* BaI2 in Pmn21: r2SCAN+rVV10 cell volume V (Z = 2) 286.9 Å³, volume per atom 47.82 Å³
* CsCaLaTe3 in Cmcm: GGA-PBE cell volume V 1086 Å³, number of atoms in the cell 24
* Ga5AlAs6 in R3: r²SCAN cell volume V (hexagonal axes, 36 atoms) 819.9 Å³
* Hf2VN4 in P4/nmm: r²SCAN cell volume V (Z = 2) 165.8 Å³
* Zr2CuAl in P4/mmm: GGA-PBEsol cell volume V (4 atoms) 70.42 Å³, volume per atom 17.60 Å³
* MoRuGe2 in P21: r²SCAN cell volume V 118.5 Å³, number of atoms in the cell 8
* Nd2(CN2)3 in C2/m: r²SCAN cell volume V 311.7 Å³, number of atoms in the cell 22
* rock-salt ZrN in Fm-3m: MS2 cell volume V 95.28 Å³, number of atoms in the cell 8
* Ni3SnPbS2 in R-3m: PET-MAD-S 1.6 (machine-learned potential) cell volume V (hexagonal axes) 360.7 Å³, number of formula units Z 3
* BaZrO3 in Imma: SevenNet-l3i5 (machine-learned potential) cell volume V 307.9 Å³, number of atoms in the cell 20
* ScPtAl in P-62m: r²SCAN cell volume V 157.9 Å³, number of formula units Z 3, volume per atom 17.54 Å³
* Sc2BiSbO8 in Immm: GGA-PBEsol cell volume V (Z = 2) 296.1 Å³, volume per atom 12.34 Å³
* Ga2B3P5O20 in C2: r²SCAN cell volume V 722.4 Å³, number of atoms in the cell 60
* B1 AgCl: PBEsol+D3 cell volume V 158.1 Å³, number of formula units Z 4
* NiCoMoS4 in I-42d: r2SCAN+rVV10 cell volume V (112 atoms) 1793 Å³
* AgSb in Cmcm: r2SCAN+rVV10 cell volume V (Z = 4) 178.9 Å³, volume per atom 22.36 Å³
* bcc Fe in Im-3m: LDA cell volume V 21.21 Å³, number of atoms in the cell 2
* cubic RbCaF3: r²SCAN cell volume V 88.10 Å³, number of atoms in the cell 5
* PaNTe in P4/nmm: GGA-PBE cell volume V (Z = 2) 137.2 Å³
* LiScO2 in I41/amd: r²SCAN cell volume V 162.7 Å³, number of formula units Z 4
* ordered Hg0.25Zn3.75Ga0.5Al0.5S4Cl3 in P-4: r2SCAN+rVV10 cell volume V 1048 Å³, number of atoms in the cell 48, volume per atom 21.84 Å³
* Ba2CaSeO6 in Fm-3m: GGA-PBEsol cell volume V 544.8 Å³, number of formula units Z 4
* Au2ZnSnTe4 in I-4: optPBE-vdW cell volume V 528.9 Å³, number of atoms in the cell 16
* TiMo5 in C2/m: r²SCAN cell volume V 187.2 Å³, number of formula units Z 2
* B2 MgTl in Pm-3m: PET-MAD-S 1.6 (machine-learned potential) cell volume V (Z = 1) 47.92 Å³, volume per atom 23.96 Å³
* BaAl2Te4 in I422: r²SCAN cell volume V (Z = 2) 505.1 Å³
* ordered CdGeSb1.5P0.5 in C2: r2SCAN+rVV10 cell volume V (16 atoms) 457.4 Å³
* HfIrGa in F-43m: GGA-PBEsol cell volume V (12 atoms) 227.8 Å³
* Mg3Sn in Pm-3m: r²SCAN cell volume V 88.40 Å³, number of formula units Z 1, volume per atom 22.10 Å³
* η-Ti3N2 in R-3m: SevenNet-0 (machine-learned potential) cell volume V (hexagonal axes) 168.7 Å³, number of formula units Z 3
* ordered Sn0.25Si0.75O2 in C2: PET-OMat-S (machine-learned potential) cell volume V 390.0 Å³, number of atoms in the cell 24
* LaPdSi in I41md: GGA-PBEsol cell volume V (12 atoms) 260.2 Å³, volume per atom 21.68 Å³